LuZr2B2 (P63/mmc) | DFT-r2SCAN | crystal density 7.62 g/cm3 | E$_{coh}$ per atom 6.19 eV/atom | density of states at the Fermi energy 0.37 per eV per atom
CaGdMg$_{2}$ (No. 225) | DFT-PBE | crystal density 3.44 g/cm3 | E$_{compound}$ − E$_{competing}$ phases 15 meV/atom | E$_{coh}$ per atom 2.23 eV/atom | density of states at the Fermi energy 0.84 per eV per atom
LaCuZnP$_{2}$ (No. 156) | DFT-r2SCAN | crystal density 5.66 g/cm3 | E$_{compound}$ − E$_{competing}$ phases -34 meV/atom | E$_{coh}$ per atom 4.13 eV/atom
W2Co3Be (Cmcm) | DFT-r2SCAN | crystal density 13.02 g/cm3 | E$_{coh}$ per atom 5.68 eV/atom | density of states at the Fermi energy 0.861 per eV per atom
CsPbH$_{3}$ (No. 221) | DFT-r2SCAN | crystal density 5.72 g/cm3 | E$_{compound}$ − E$_{competing}$ phases 190 meV/atom | E$_{coh}$ per atom 2.07 eV/atom
MnHg$_{7}$O$_{2}$ (No. 12) | DFT-r2SCAN | crystal density 12.08 g/cm3 | E$_{coh}$ per atom 1.78 eV/atom | density of states at the Fermi energy 0.30 per eV per atom
BaYb$_{3}$Si$_{5}$ (No. 63) | r2SCAN+rVV10 | crystal density 6.60 g/cm3 | E$_{compound}$ − E$_{competing}$ phases 50 meV/atom | E$_{coh}$ per atom 4.29 eV/atom | density of states at the Fermi energy 0.75 per eV per atom
C3S2 (Cmce) | rev-vdW-DF2 | crystal density 1.60 g/cm3 | E$_{compound}$ − E$_{competing}$ phases 645 meV/atom
ScW$_{3}$OsB$_{5}$ (No. 63) | DFT-r2SCAN | crystal density 13.29 g/cm3 | E$_{coh}$ per atom 7.16 eV/atom | density of states at the Fermi energy 0.35 per eV per atom
Cs$_{3}$Sn$_{2}$Br$_{9}$ (No. 62), non-spin-polarized | r2SCAN+rVV10 | crystal density 4.48 g/cm3 | E$_{coh}$ per atom 3.03 eV/atom
Mg2Ru2BeB (F222) | DFT-r2SCAN | crystal density 5.44 g/cm3 | E$_{compound}$ − E$_{competing}$ phases 181 meV/atom | E$_{coh}$ per atom 4.45 eV/atom | density of states at the Fermi energy 0.29 per eV per atom
Fe$_{2}$RuP (No. 82) | DFT-r2SCAN | crystal density 8.23 g/cm3 | E$_{compound}$ − E$_{competing}$ phases 33 meV/atom | E$_{coh}$ per atom 5.04 eV/atom | density of states at the Fermi energy 0.63 per eV per atom
Al$_{3}$BC (No. 194) | DFT-PBE | crystal density 2.81 g/cm3 | E$_{compound}$ − E$_{competing}$ phases -42 meV/atom | E$_{coh}$ per atom 4.98 eV/atom
LiPd$_{2}$InO$_{6}$ (No. 12) | DFT-r2SCAN | crystal density 5.80 g/cm3 | E$_{coh}$ per atom 3.96 eV/atom
TmPtAl (No. 62) | DFT-PBE | crystal density 11.22 g/cm3 | E$_{compound}$ − E$_{competing}$ phases -75 meV/atom | density of states at the Fermi energy 0.44 per eV per atom
Ca$_{2}$Mn$_{2}$AuP$_{3}$ (No. 156) | r2SCAN+rVV10 | crystal density 5.00 g/cm3 | E$_{coh}$ per atom 4.19 eV/atom | density of states at the Fermi energy 0.159 per eV per atom